{"compound": "rutile hafnium oxide", "method": "GGA-PBEsol", "theoretical band gap [eV]": 3.89, "experiment": "HfO2 (phase not stated): band gap = 5.78 eV"}
{"compound": "Mg3Hg4Se2Te5", "space_group": "R3m", "system": "+1.6% uniaxial strain along [0001]", "method": "DFT-LDA", "theoretical band gap [eV]": 0.00}
{"compound": "orthorhombic HfCoP", "space_group": "Pnma, No. 62", "method": "r2SCAN meta-GGA", "theoretical band gap [eV]": 0.00}
{"compound": "tetragonal Ni2CoSb", "space_group": "P4/mmm, No. 123", "method": "HSE06 hybrid DFT", "theoretical band gap [eV]": 0.00}